Formula, Space group, Theory, Result
NiSn2F6, P-3, r²SCAN+U+rVV10, "single-axis rms displacement u_rms (Ni, 0 K) 0.045 Å; single-axis rms displacement u_rms (Sn, 0 K) 0.045 Å; single-axis rms displacement u_rms (F, 0 K) 0.068 Å"
Cu2MgIn2S5, Cm, DFT-r2SCAN, "single-axis rms displacement u_rms (Cu, 0 K) 0.056 Å; single-axis rms displacement u_rms (Mg, 0 K) 0.060 Å; single-axis rms displacement u_rms (In, 0 K) 0.041 Å; single-axis rms displacement u_rms (S, 0 K) 0.052 Å"
Ru2Ca2O7, #46, DFT-r2SCAN, "single-axis rms displacement u_rms (Ca, 0 K) 0.054 Å; single-axis rms displacement u_rms (Ru, 0 K) 0.030 Å; single-axis rms displacement u_rms (O, 0 K) 0.058 Å"
IrMn2S4, #91, DFT-r2SCAN, "single-axis rms displacement u_rms (Mn, 0 K) 0.046 Å; single-axis rms displacement u_rms (Ir, 0 K) 0.029 Å; single-axis rms displacement u_rms (S, 0 K) 0.048 Å"
SnZnCu2S4, #112, DFT-r2SCAN, "single-axis rms displacement u_rms (Cu, 0 K) 0.053 Å; single-axis rms displacement u_rms (Zn, 0 K) 0.048 Å; single-axis rms displacement u_rms (Sn, 0 K) 0.038 Å; single-axis rms displacement u_rms (S, 0 K) 0.050 Å"
ZnHgMg2S4, #121, DFT-r2SCAN, "single-axis rms displacement u_rms (Mg, 0 K) 0.060 Å; single-axis rms displacement u_rms (Hg, 0 K) 0.044 Å; single-axis rms displacement u_rms (Zn, 0 K) 0.049 Å; single-axis rms displacement u_rms (S, 0 K) 0.053 Å"
Bi2Ba5O2, #123, r²SCAN+rVV10, "single-axis rms displacement u_rms (Ba, 0 K) 0.044 Å; single-axis rms displacement u_rms (Bi, 0 K) 0.039 Å; single-axis rms displacement u_rms (O, 0 K) 0.070 Å"
Mg2Ba2As2O, #194, r²SCAN+rVV10, "single-axis rms displacement u_rms (Ba, 0 K) 0.039 Å; single-axis rms displacement u_rms (Mg, 0 K) 0.056 Å; single-axis rms displacement u_rms (As, 0 K) 0.044 Å; single-axis rms displacement u_rms (O, 0 K) 0.059 Å"
BaRbPS4, #62, r²SCAN+rVV10, "single-axis rms displacement u_rms (Rb, 0 K) 0.062 Å; single-axis rms displacement u_rms (Ba, 0 K) 0.042 Å; single-axis rms displacement u_rms (P, 0 K) 0.049 Å; single-axis rms displacement u_rms (S, 0 K) 0.061 Å"
Sc2S3, #148, DFT-r2SCAN, "single-axis rms displacement u_rms (Sc, 0 K) 0.047 Å; single-axis rms displacement u_rms (S, 0 K) 0.051 Å"
CuTh2P3O12, #15, DFT-r2SCAN, "single-axis rms displacement u_rms (Cu, 0 K) 0.054 Å; single-axis rms displacement u_rms (Th, 0 K) 0.028 Å; single-axis rms displacement u_rms (P, 0 K) 0.040 Å; single-axis rms displacement u_rms (O, 0 K) 0.062 Å"
Nb2Ti2C3, #12, DFT-r2SCAN, "single-axis rms displacement u_rms (Ti, 0 K) 0.036 Å; single-axis rms displacement u_rms (Nb, 0 K) 0.031 Å; single-axis rms displacement u_rms (C, 0 K) 0.050 Å"
FePO4, Cmcm, r²SCAN+U, "single-axis rms displacement u_rms (Fe, 0 K) 0.041 Å; single-axis rms displacement u_rms (P, 0 K) 0.038 Å; single-axis rms displacement u_rms (O, 0 K) 0.054 Å"
CuBaP2O7, #2, DFT-r2SCAN, "single-axis rms displacement u_rms (Ba, 0 K) 0.038 Å; single-axis rms displacement u_rms (Cu, 0 K) 0.042 Å; single-axis rms displacement u_rms (P, 0 K) 0.042 Å; single-axis rms displacement u_rms (O, 0 K) 0.060 Å"
InAlTeO6, P-31c, DFT-r2SCAN, "single-axis rms displacement u_rms (In, 0 K) 0.032 Å; single-axis rms displacement u_rms (Al, 0 K) 0.043 Å; single-axis rms displacement u_rms (Te, 0 K) 0.027 Å; single-axis rms displacement u_rms (O, 0 K) 0.051 Å"
MgZn2S3, Cmc21, DFT-r2SCAN, "single-axis rms displacement u_rms (Mg, 0 K) 0.059 Å; single-axis rms displacement u_rms (Zn, 0 K) 0.048 Å; single-axis rms displacement u_rms (S, 0 K) 0.051 Å"
PdSrF4, #140, DFT-r2SCAN, "single-axis rms displacement u_rms (Sr, 0 K) 0.041 Å; single-axis rms displacement u_rms (Pd, 0 K) 0.037 Å; single-axis rms displacement u_rms (F, 0 K) 0.065 Å"
FeBiSe, #61, DFT-r2SCAN, "single-axis rms displacement u_rms (Bi, 0 K) 0.035 Å; single-axis rms displacement u_rms (Fe, 0 K) 0.047 Å; single-axis rms displacement u_rms (Se, 0 K) 0.043 Å"
Y2BaF8, #123, DFT-r2SCAN, "single-axis rms displacement u_rms (Ba, 0 K) 0.038 Å; single-axis rms displacement u_rms (Y, 0 K) 0.037 Å; single-axis rms displacement u_rms (F, 0 K) 0.063 Å"
Ba9Ge4O, #87, DFT-r2SCAN, "single-axis rms displacement u_rms (Ba, 0 K) 0.047 Å; single-axis rms displacement u_rms (Ge, 0 K) 0.051 Å; single-axis rms displacement u_rms (O, 0 K) 0.071 Å"
RbC4N5, P21/c, DFT-r2SCAN, "single-axis rms displacement u_rms (Rb, 0 K) 0.058 Å; single-axis rms displacement u_rms (C, 0 K) 0.073 Å; single-axis rms displacement u_rms (N, 0 K) 0.083 Å"
NaAuS2O8, #14, DFT-r2SCAN, "single-axis rms displacement u_rms (Na, 0 K) 0.085 Å; single-axis rms displacement u_rms (Au, 0 K) 0.035 Å; single-axis rms displacement u_rms (S, 0 K) 0.046 Å; single-axis rms displacement u_rms (O, 0 K) 0.066 Å"
Al2ZnTe2Se2, #1, r²SCAN+rVV10, "single-axis rms displacement u_rms (Zn, 0 K) 0.050 Å; single-axis rms displacement u_rms (Al, 0 K) 0.053 Å; single-axis rms displacement u_rms (Te, 0 K) 0.040 Å; single-axis rms displacement u_rms (Se, 0 K) 0.044 Å"
CaPdC2O6, #148, DFT-r2SCAN, "single-axis rms displacement u_rms (Ca, 0 K) 0.049 Å; single-axis rms displacement u_rms (Pd, 0 K) 0.036 Å; single-axis rms displacement u_rms (C, 0 K) 0.052 Å; single-axis rms displacement u_rms (O, 0 K) 0.062 Å"
ordered Sr0.5Ca0.5F, #166, DFT-r2SCAN, "single-axis rms displacement u_rms (Sr, 0 K) 0.044 Å; single-axis rms displacement u_rms (Ca, 0 K) 0.056 Å; single-axis rms displacement u_rms (F, 0 K) 0.066 Å"
MoGe2, #62, DFT-r2SCAN, "single-axis rms displacement u_rms (Mo, 0 K) 0.030 Å; single-axis rms displacement u_rms (Ge, 0 K) 0.036 Å"
Li4NCl, #166, DFT-r2SCAN, "single-axis rms displacement u_rms (Li, 0 K) 0.089 Å; single-axis rms displacement u_rms (N, 0 K) 0.061 Å; single-axis rms displacement u_rms (Cl, 0 K) 0.060 Å"
WSc2Ba3O9, #164, DFT-r2SCAN, "single-axis rms displacement u_rms (Ba, 0 K) 0.036 Å; single-axis rms displacement u_rms (Sc, 0 K) 0.039 Å; single-axis rms displacement u_rms (W, 0 K) 0.025 Å; single-axis rms displacement u_rms (O, 0 K) 0.060 Å"
Ir3Ba2O8, #12, DFT-r2SCAN, "single-axis rms displacement u_rms (Ba, 0 K) 0.037 Å; single-axis rms displacement u_rms (Ir, 0 K) 0.027 Å; single-axis rms displacement u_rms (O, 0 K) 0.055 Å"
Zn3Ni2Ge, #227, DFT-r2SCAN, "single-axis rms displacement u_rms (Ni, 0 K) 0.042 Å; single-axis rms displacement u_rms (Zn, 0 K) 0.049 Å; single-axis rms displacement u_rms (Ge, 0 K) 0.040 Å"
CaNiF6, R-3, r²SCAN+U, "single-axis rms displacement u_rms (Ca, 0 K) 0.055 Å; single-axis rms displacement u_rms (Ni, 0 K) 0.041 Å; single-axis rms displacement u_rms (F, 0 K) 0.070 Å"
inverse spinel Ga2MgO4, #91, DFT-r2SCAN, "single-axis rms displacement u_rms (Mg, 0 K) 0.047 Å; single-axis rms displacement u_rms (Ga, 0 K) 0.035 Å; single-axis rms displacement u_rms (O, 0 K) 0.050 Å"